First-principles data

| Formula | Symmetry | Method | Result |
|---|---|---|---|
| Rh3In | Pm-3m, No. 221 | DFT-r2SCAN | cell volume (Z = 1) 60.34 Å³ |
| Ge3SiTe5 | P-3, No. 147 | r2SCAN+rVV10 | unit cell volume (54 atoms) 1549 Å³; volume per atom 28.68 Å³ |
| perovskite lanthanum lutetium oxide | - | PET-OMat-S (machine-learned potential) | unit cell volume (20 atoms) 293.7 Å³ |
| Sr3HfTi2O9 | P-3m1, No. 164 | DFT-PBE | cell volume V (15 atoms) 193.0 Å³; volume per atom 12.86 Å³ |
| Ca2PtNi3 | R-3m, No. 166 | DFT-PBEsol | unit cell volume (hexagonal axes) 280.8 Å³; number of formula units Z 3; volume per atom 15.60 Å³ |
| Cd6Hg2Se5Te3 | P3m1 | GAM | unit cell volume (16 atoms) 550.9 Å³; volume per atom 34.43 Å³ |
| Mg2Rh2B | Cmmm, No. 65 | DFT-r2SCAN | cell volume (Z = 2) 142.4 Å³; volume per atom 14.24 Å³ |
| ordered Sn0.25Ge0.125Si0.625 | Cmm2, No. 35 | SCAN | volume of the conventional unit cell 376.1 Å³; number of atoms in the cell 16 |